Crystal & Space group & Theory & Volume of the conventional unit cell (Z = 1) [Å³] \\
\hline
triclinic NaNbOBr$_4$ & P1 & r2SCAN+rVV10 & 186.1 \\